With r2SCAN+rVV10, we obtain for Bi₂AuSr₂Ba₂ (space group #166) a magnetic moment of 0.00 μB/formula unit.
With vdW-DF2, we obtain for RuHfSr₂O₆ (space group #12) (remark: another spin order may be lower) a magnetic moment of 1.99 μB/formula unit.
With r2SCAN, we obtain for double perovskite TaDySr₂O₆ (remark: 4f moments left out) a magnetic moment of 0.00 μB/formula unit.
With r2SCAN, we obtain for PdMg₉Si₁₀P₂₀ (space group #82) a magnetic moment of 2.0 μB/formula unit.
With r2SCAN, we obtain for CeK₂O₃ (space group #12) a magnetic moment of 0.00 μB/formula unit.
With PBEsol, we obtain for NiFeF₄ (space group #65) a magnetic moment of 6.0 μB/formula unit.
With r2SCAN+rVV10, we obtain for SnAg₂Cl₆ (space group #162) a magnetic moment of 0.00 μB/formula unit.
Calculations on LiTaMoO6 (space group P31c) with LDA yield a magnetic moment of 0.00 μB/formula unit.
With PBEsol, we obtain for GdTi2Ir2 (space group Fmmm) (remark: another spin order may be lower) a magnetic moment of 7.44 μB/formula unit.
Calculations on AuHo (space group #63) with r2SCAN (remark: 4f moments left out) yield a magnetic moment of 0.00 μB/formula unit.
Calculations on Al₃BO₆ (space group #62) with r2SCAN yield a magnetic moment of 0.00 μB/formula unit.
Calculations on orthorhombic ZrSrO₃ (space group #62) with PBE0 yield a magnetic moment of 0.00 μB/formula unit.